Computed values

crystal & space group & system & functional & remark & result \\
\hline
HfTi4C5 & C2/m & - & PET-OMat-S (machine-learned potential) & without LO-TO splitting & maximum zone-center phonon frequency (no LO-TO splitting) 688 cm⁻¹ \\
orthorhombic BaGeO3 (001) with a tetragonal Ta2Se (001) overlayer & - & - & r2SCAN+rVV10 with HSE06 band edges & this method failed a lab check: a barrier's change between two metals on one substrate & n-type Schottky barrier 2.34 eV; p-type Schottky barrier 3.16 eV \\
RbTlTeSe4 & Cm, No. 8 & - & DFT-r2SCAN & - & band gap Eg neglecting spin-orbit coupling (r2SCAN) 0.92 eV \\
ordered Cr2Se1.5S1.5 & R3, No. 146 & - & DFT-r2SCAN & - & E_hull 11 meV atom⁻¹; cohesive energy per atom 3.97 eV per atom; density 4.81 g/cm³ \\
RbErS2 & R-3m, No. 166 & mobile holes (h⁺) & r2SCAN+SOC & - & absolute Seebeck coefficient S(T = 900 K) at doping level N = 1e+18 cm⁻³ 708 uV/K; absolute Seebeck coefficient S(T = 900 K) at doping level N = 1e+19 cm⁻³ 511 uV/K; absolute Seebeck coefficient S(T = 900 K) at doping level N = 1e+20 cm⁻³ 318 uV/K; absolute Seebeck coefficient S(T = 900 K) at doping level N = 1e+21 cm⁻³ 154 uV/K \\
La2AgGaSe5 & Cmc21, No. 36 & - & r2SCAN+rVV10 & without LO-TO splitting & maximum zone-center phonon frequency (no LO-TO splitting) 275 cm⁻¹ \\
NiGeO3 & R-3, No. 148 & (0001) surface plane, 9.1-Å-thick slab & r2SCAN+rVV10 & - & largest local magnetic moment (spin contribution) 1.677 Bohr magnetons \\
Pd13Te3 & Fd-3m, No. 227 & - & DFT-r2SCAN & - & interband part of Im ε(ω) at a photon energy of 3 eV 11; interband part of Im ε(ω) at a photon energy of 5 eV 6.1 \\
CaMgCu17 & R3m, No. 160 & - & DFT-r2SCAN & - & intraband plasma frequency 5.59 eV; root mean square (RMS) electron velocity on the Fermi surface 7.37 ×10⁵ m/s; product of resistivity and mean free path 12.3 ×10⁻¹⁶ Ω m²; lowest Drude plasma frequency 5.53 eV; max. plasma freq. 5.69 eV; product of resistivity and electron mean free path along the most favourable axis 12.2 ×10⁻¹⁶ Ω m² \\
TiGeO4 & Cmmm, No. 65 & - & DFT-r2SCAN & - & E_hull 15 meV atom⁻¹; cohesive energy per atom 5.88 eV per atom; density 5.17 g/cm³ \\
amorphous Nb0.6Ga0.4O2.1 on GaN & - & - & dielectric-dependent PBE0 & a learned potential made the glass & calculated electronic band gap of the insulating layer 5.551 eV \\
ordered K0.5Na0.5MgCl3 & C2/c, No. 15 & - & r2SCAN+rVV10 & - & mh* along [10−1] 1.2 m₀; mh* (26° from c*) 42 m₀ \\
Ni5InP & P4/mmm, No. 123 & (101) surface plane, Ni termination above Ni and Ni & DFT-r2SCAN & - & work function 4.2 eV \\
BaSr5SO3Te2 & Cm, No. 8 & - & DFT-r2SCAN & - & atomic volume 26 Å³ per atom \\
Ba2PtSn6 & P-3m1, No. 164 & - & DFT-r2SCAN & - & bandgap calculated with spin–orbit coupling (SOC) 0.00 eV \\
In0.5625Ga0.4375Sb/In0.25Al0.25Ga0.5Sb on In0.25Al0.75Sb(001) & - & - & HSE06+SOC & - & Ec(In0.25Al0.25Ga0.5Sb) - Ec(In0.5625Ga0.4375Sb) 0.293 eV; Ev(In0.5625Ga0.4375Sb) - Ev(In0.25Al0.25Ga0.5Sb) 0.164 eV; calculated Eg(In0.5625Ga0.4375Sb) 0.209 eV; calculated Eg(In0.25Al0.25Ga0.5Sb) 0.667 eV \\
amorphous Al2O3 & - & Ba on Al's site & DFT-HSE06 & this method missed its lab check; a learned potential made the glass; only 3 of 6 sites gave a value & σ[ε_vert(0→-1) − E_VBM] over sites 0.09 eV \\
AgCuGa2O4 & P-6m2 & - & DFT-r2SCAN & - & elastic stiffness C11 260 GPa; elastic stiffness C12 93.4 GPa; elastic stiffness C13 91.8 GPa; elastic stiffness C33 479 GPa; elastic stiffness C44 18.8 GPa \\
YSb3 & Pmm2, No. 25 & - & r2SCAN+rVV10 & - & real part ε1 of the complex permittivity for 633 nm light 9.8; imaginary relative permittivity (2nk) at 633 nm 26 \\
Rb2NaZrCl6 & Fm-3m & - & DFT-HSE06 & - & calculated direct gap Eg^dir 1.65 eV \\
ZrNi2Cu3 & P6/mmm & - & r2SCAN+rVV10 & - & atomic volume 13 Å³ per atom \\
In2CrF4 & P2/m & - & r2SCAN+U+rVV10 & - & intraband plasma frequency 2.67 eV; root mean square (RMS) electron velocity on the Fermi surface 6.37 ×10⁵ m/s; product of resistivity and mean free path 47.8 ×10⁻¹⁶ Ω m²; lowest Drude plasma frequency 0.53 eV; max. plasma freq. 3.43 eV; product of resistivity and electron mean free path along the most favourable axis 28.4 ×10⁻¹⁶ Ω m² \\
ScPt2B & P6222 & - & DFT-r2SCAN & - & Vzz at the Sc nucleus -3.00 ×10²¹ V/m²; EFG asymmetry parameter η at the Sc site 0.73; absolute value of eQV_zz/h at the scandium nucleus 15.9 MHz; maximum scandium nuclear quadrupole resonance (NQR) frequency 3.22 MHz; Vzz at the B nucleus 1.19 ×10²¹ V/m² \\
ordered Hf0.5Zr2.5C2 & C2/m, No. 12 & - & DFT-r2SCAN & - & interband part of Im ε(ω) at a photon energy of 0.5 eV 46; interband part of Im ε(ω) at a photon energy of 0.75 eV 35; interband part of Im ε(ω) at a photon energy of 1 eV 28; interband part of Im ε(ω) at a photon energy of 1.25 eV 26; interband part of Im ε(ω) at a photon energy of 1.5 eV 22; interband part of Im ε(ω) at a photon energy of 2 eV 12 \\